First-principles data

NaLi2Nb3Rh3In3 (Imm2) was studied in PBEsol, where its volume of the conventional unit cell (24 atoms) equals 380.7 Å³. gamma-copper(I) bromide (F-43m) was studied in r2SCAN, where its volume of the conventional unit cell equals 181.0 Å³, its number of formula units Z equals 4 and its volume per atom equals 22.62 Å³. Within PET-OMat-S (machine-learned potential), In6P3AsSb2 (P3m1) is found to have a volume of the conventional unit cell (12 atoms) of 362.6 Å³. Li2Ni3IrO8 (C2/m) was studied in r2SCAN+U, where its volume of the conventional unit cell (Z = 2) equals 283.1 Å³ and its volume per atom equals 10.11 Å³. Within PBEsol, Au8ZnAl2 (P-1) is found to have a volume of the conventional unit cell (11 atoms) of 183.9 Å³ and a volume per atom of 16.72 Å³. alpha-nitrogen (Pa-3) was studied in r2SCAN+D3(BJ) (remark: doubtful: two programs disagree under rev-vdW-DF2), where its volume of the conventional unit cell (8 atoms) equals 157.9 Å³ and its volume per atom equals 19.74 Å³. Cs2SeBr6 (cesium hexabromoselenate) (Fm-3m) was studied in mBEEF, where its volume of the conventional unit cell equals 1367 Å³ and its number of atoms in the cell equals 36. Within PET-OMat-S (machine-learned potential), SrMg2Pd (Cmcm) is found to have a volume of the conventional unit cell of 411.8 Å³ and a number of formula units Z of 4. PdPtSn2S8 (P-1) was studied in LDA, where its volume of the conventional unit cell equals 234.1 Å³ and its number of formula units Z equals 1. Within r2SCAN, ScSbSe (P4/nmm) is found to have a volume of the conventional unit cell of 146.3 Å³, a number of atoms in the cell of 6 and a volume per atom of 24.39 Å³. Within r2SCAN, NaSr3Nb6W3Te3O36 (P-3m1) is found to have a volume of the conventional unit cell (Z = 1) of 714.5 Å³. Within r2SCAN, Pb5SnZnSe7 (R3m) is found to have a volume of the conventional unit cell (hexagonal axes, 42 atoms) of 1169 Å³ and a volume per atom of 27.82 Å³. CdSnO2 (Pm) was studied in PET-MAD-S 1.6+D3(BJ) (machine-learned potential), where its volume of the conventional unit cell equals 199.7 Å³ and its number of formula units Z equals 3. Sc2TeSe2 (Immm) was studied in HSE06+D3, where its volume of the conventional unit cell (Z = 2) equals 251.8 Å³ and its volume per atom equals 25.18 Å³. AuBe5-type ZrNi5 (F-43m) was studied in PBEsol, where its volume of the conventional unit cell equals 288.6 Å³ and its number of formula units Z equals 4. Within optB88-vdW, CaTi2O4-type magnesium chromite is found to have a volume of the conventional unit cell (28 atoms) of 262.9 Å³.